Computed values

Formula; Space group; Method; Remark; Result
CrFe2Ni9; P4/mmm; r²SCAN; -; density 8.75 g/cm³
59.1HfO2–13.6Al2O3–27.3ZrO2 glass (mol%); -; r²SCAN+rVV10; a learned potential made the glass; "density 7.250 g/cm³; Young's modulus 152.301 GPa; mean coordination of the cations 6.024; mean bond length 2.060 Å; formation energy -3.584 eV/atom"
ScWN3; R3c; r²SCAN; -; "density 7.78 g/cm³; cohesive energy 6.38 eV/atom"
glassy Zr54Nb46; -; r²SCAN; "a learned potential made the glass; some cells are partly ordered"; density 7.29 g/cm³